DFT results

Crystal; Symmetry; Theory; Unit-cell volume [Å³]; Number of atoms in the cell; Volume per atom [Å³]
TaTiWMo; F-43m; mBEEF; 253.3; 16; 15.83